Simulation summary

We ran rVV10 on HfPt2S2Se4 in Cm, no. 8 and found that its shear modulus (Hill average) is 21.68 GPa, its Young's modulus (Hill average) is 55.23 GPa and its Poisson's ratio (Hill average) is 0.274.

We ran MACE-MPA-0 (machine-learned potential) on As3CoLa2Rh4 in P-4m2, no. 115 and found that its shear modulus (Hill average) is 40.98 GPa, its Young's modulus (Hill average) is 111.6 GPa, its elastic constant C11 is 191.4 GPa, its elastic constant C12 is 87.18 GPa, its elastic constant C13 is 116.5 GPa and its elastic constant C33 is 193.2 GPa.

When In2Cu2Hf2Se5S in Pm is calculated with PET-OMat-S (machine-learned potential), the shear modulus (Hill average) is 19.01 GPa, the Young's modulus (Hill average) is 48.57 GPa, the highest zone-centre vibration of the computed cell is 291.9 cm⁻¹, the energy of mixing from InCuHfSe3 and InCuHfS3 in the P21/m structure is 1.435 meV/atom, the Poisson's ratio (Hill average) is 0.278 and the longitudinal speed of sound in a polycrystal is 3.091 km/s.

We ran SevenNet-l3i5 (machine-learned potential) on AcAgO6Te in P312, no. 149 and found that its shear modulus (Hill average) is 30.02 GPa, its Young's modulus (Hill average) is 82.19 GPa, its elastic constant C11 is 165.8 GPa, its elastic constant C12 is 112.0 GPa, its elastic constant C13 is 74.27 GPa and its elastic constant C33 is 120.2 GPa.

We ran PBEsol on C6GeSi5 in C222, no. 21 and found that its shear modulus (Hill average) is 180.3 GPa, its Young's modulus (Hill average) is 422.8 GPa, its Poisson's ratio (Hill average) is 0.173, its Vickers hardness (empirical estimate) is 27.22 GPa and its longitudinal speed of sound in a polycrystal is 11.06 km/s.

We ran MACE-MPA-0 (machine-learned potential) on CuRhRuTa in Pmmm, no. 47 and found that its shear modulus (Hill average) is 95.94 GPa, its Young's modulus (Hill average) is 257.0 GPa, its Poisson's ratio (Hill average) is 0.339, its longitudinal speed of sound in a polycrystal is 5.495 km/s, its transverse speed of sound in a polycrystal is 2.711 km/s and its elastic Debye temperature is 373.7 K.

When In4NPAs2 in P3m1 is calculated with PET-MAD-S 1.6 (machine-learned potential), the shear modulus (Hill average) is 28.48 GPa, the Young's modulus (Hill average) is 75.07 GPa, the elastic constant C11 is 105.2 GPa, the elastic constant C12 is 51.16 GPa, the elastic constant C13 is 42.89 GPa and the elastic constant C33 is 136.6 GPa.

We ran SevenNet-l3i5 (machine-learned potential) on CuF6Zr in P21/c, no. 14 and found that its shear modulus (Hill average) is 13.60 GPa, its Young's modulus (Hill average) is 33.34 GPa, its highest zone-centre vibration of the computed cell is 631.1 cm⁻¹, its energy relative to the P-1 order is 128.2 meV/atom, its Poisson's ratio (Hill average) is 0.225 and its longitudinal speed of sound in a polycrystal is 3.192 km/s.